Computed values

compound	symmetry	case	functional	remark	result	experimental value
La₃SbO₇	Cmcm	holes	HSE06 + spin-orbit coupling	-	Seebeck coefficient S at T = 900 K and doping concentration 1e+18 cm⁻³ 750 uV/K; Seebeck coefficient S at T = 900 K and doping concentration 1e+19 cm⁻³ 552 uV/K; Seebeck coefficient S at T = 900 K and doping concentration 1e+20 cm⁻³ 355 uV/K; Seebeck coefficient S at T = 900 K and doping concentration 1e+21 cm⁻³ 165 uV/K	-
edgarbaileyite (Hg₆Si₂O₇)	-	-	r2SCAN	-	high-frequency relative permittivity 5.27; ionic contribution to the dielectric constant 5.96; refractive index n 2.30; birefringence magnitude 0.474; sub-bandgap reflectance 0.155; electronic polarisability 35.9 Å³ per formula unit	refractive index 2.1 (at 589 nm, least principal value)
CaPd2P2	P4/nmm	-	r2SCAN	-	Vzz(Ca) 0.25 ×10²¹ V/m²; asymmetry parameter of the electric field gradient at Ca 0.00; size of the Ca NMR quadrupolar coupling CQ 0.252 MHz; maximum calcium nuclear quadrupole resonance (NQR) frequency 0.054 MHz	-
Sc2RhZn	Fm-3m	-	PET-OMAD-S (machine-learned potential)	-	lowest optical phonon frequency at Γ (imaginary shown as negative) 101.2 1/cm	-
In₂Mg₂LaCa₂	R3̄m	-	r2SCAN	-	Vzz(In) 2.74 ×10²¹ V/m²	-
CuBa₂O₃	Immm	-	r2SCAN+U	-	atomic volume 17 Å³/atom	-
BeTiSi	P6₃/mmc	-	r2SCAN	-	elastic shear modulus 110 GPa; Young's modulus E 263 GPa	-
Co₂ZnSbO₆	P1	T/K = 300	r2SCAN+U	-	third-order anharmonic force in classically sampled thermal configurations as a percent of the harmonic force 15; four-phonon scattering as a percentage of all scattering of heat-carrying phonons 7; coherence contribution to lattice thermal conductivity in percent 5	-
Co₃Mn	I4/mmm	-	r2SCAN	-	width of the energy range where the principal components of Re ε differ in sign 0.00 eV; avg. Im ε_inter for λ from 800 to 2500 nm 33	-
monoclinic HfO2	P21/c	interstitial H next to interstitial O	r2SCAN	-	ε(+1/-1) − Ev 1.25 eV; ε(-1/-3) − Ev 3.83 eV	-
MgBa₂B₆O₁₂	R3̄	holes	HSE06 + spin-orbit coupling	-	peak relaxation-time-normalized power factor at 300 K 17 ×10¹⁰ W/(m K² s); peak relaxation-time-normalized power factor at 600 K 20 ×10¹⁰ W/(m K² s); peak relaxation-time-normalized power factor at 900 K 20 ×10¹⁰ W/(m K² s)	-
1L Sb₂Te₃ on a Pb(111) electrode	-	-	r2SCAN+rVV10	-	unrelaxed W_sep 0.434 J/m^2; interfacial separation d_int 3.22 Å; work function Φ of the contact 3.88 eV; ΔE_vac on adding the sheet 0.354 eV	-
indium antimonate (InSbO₄)	Cmmm	-	r2SCAN	-	phonon free energy at 50 K 70 meV atom⁻¹; phonon free energy at 100 K 69 meV atom⁻¹; phonon free energy at 200 K 60 meV atom⁻¹; phonon free energy at 298 K 45 meV atom⁻¹; phonon free energy at 600 K -38 meV atom⁻¹; phonon free energy at 1000 K -203 meV atom⁻¹	-
SnNd₂LaO	P4/mmm	-1% equibiaxial strain in (001)	PBEsol	doubtful: the cells may be in different spin or electronic states, so their differences needn't come from the stated change	total magnetic moment per atom 1.6 μB per atom	-
Sr2CuO2Cl2	I4/mmm	at 600 K	r2SCAN	-	third-order anharmonic force in classically sampled thermal configurations as a percent of the harmonic force 25; four-phonon scattering as a percentage of all scattering of heat-carrying phonons 15; coherence contribution to lattice thermal conductivity in percent 13	-
Hf₈SnC₃N₁₆	P3̄m1	-	r2SCANh	-	atomic volume 13 Å³/atom	-